DFT results

At the r2SCAN+U level, K3CuZn2F9 [C2/m] shows a magnetic moment per atom of 0.0 μB/atom.
According to r2SCAN+rVV10, KBaInAs2 [C2/m] has a minimum In–As interatomic distance of 2.67 Å, a minimum K–As interatomic distance of 3.20 Å and a minimum Ba–As interatomic distance of 3.22 Å.
According to DFT-r2SCAN, InTaO4 [Cmmm] has a strongest IR peak position of 260 cm-1, an infrared intensity IIR of the strongest IR-active phonon of 2197 km/mol, a total IR intensity of 7365 km/mol and a maximum polar-mode LO frequency ωLO of 813 cm-1.
At the r2SCAN and r2SCAN+rVV10 level, C5H4MgN2O5 [P21] shows a maximum polar-mode LO frequency ωLO of 3543 cm-1.
According to r2SCAN with spin–orbit coupling, negative charge carriers (e⁻) in YAgSn [P63mc] (remark: The undoped crystal's own electrons and holes change the coefficient by 10 μV/K or more up to 10²¹ per cm³ at 300 K, up to 10²¹ at 600 K and up to 10²¹ at 900 K, and the second set's often at heavier doping and lower temperature too. Those values hang on the overlap, and on giving electrons and holes the same relaxation time. r2SCAN can close a real gap. HSE06 gives these bands no gap) has a Seebeck coefficient at 900 K and a carrier concentration of 1e+18 cm⁻³ of -29 uV/K, a Seebeck coefficient at 900 K and a carrier concentration of 1e+19 cm⁻³ of -30 uV/K, a Seebeck coefficient at 900 K and a carrier concentration of 1e+20 cm⁻³ of -32 uV/K and a Seebeck coefficient at 900 K and a carrier concentration of 1e+21 cm⁻³ of -39 uV/K.
According to DFT-r2SCAN, ZnBe2Si3N6 [Pm] has an E_f of -1.2 eV per atom.
At the DFT-HSE06 level, the (001) surface of α-Sr2Cu(BO3)2 (top layer half a layer of Cu, then O, from the bulk band edges) shows a surface electron affinity (EA) of 2.4 eV.
At the DFT-r2SCAN level, YV6Sn2Ge4 [P6/mmm] shows a nearest-neighbour V–V distance of 2.62 Å, a minimum V–Ge interatomic distance of 2.63 Å, a minimum V–Sn interatomic distance of 2.79 Å and a minimum Y–Ge interatomic distance of 2.79 Å.
At the r2SCAN+DMFT at 600 K with a fixed double counting level, Fe5B12N12S5 [C2/m] (double counting: fixed, bands: r2scan, kelvin: 600) shows a magnetic-ion PDOS normalized to the total DOS at the poorer DMFT gap edge (0 when the gap is absent or determined by a wide band) of 0.00 %.
According to DFT-r2SCAN, VAu [C2/m] has an electric field gradient Vzz at V of 2.70 ×10²¹ V/m², a quadrupole asymmetry parameter for vanadium of 0.28, a magnitude of e²qQ/h at the V site of 3.40 MHz and a highest-frequency V NQR line of 0.722 MHz.
According to DFT-r2SCAN, CeCr2Al20 [Fd-3m] has a vibrational Helmholtz free energy at 50 K of 44 meV atom⁻¹, a vibrational Helmholtz free energy at 100 K of 42 meV atom⁻¹, a vibrational Helmholtz free energy at 200 K of 31 meV atom⁻¹, a vibrational Helmholtz free energy at 298 K of 9 meV atom⁻¹, a vibrational Helmholtz free energy at 600 K of -97 meV atom⁻¹ and a vibrational Helmholtz free energy at 1000 K of -296 meV atom⁻¹.
At the r2SCAN with spin–orbit coupling level, negative charge carriers (e⁻) in NH4BePO4 [Pna21] shows a Seebeck coefficient at 900 K and a carrier concentration of 1e+18 cm⁻³ of -558 uV/K, a Seebeck coefficient at 900 K and a carrier concentration of 1e+19 cm⁻³ of -360 uV/K and a Seebeck coefficient at 900 K and a carrier concentration of 1e+20 cm⁻³ of -175 uV/K.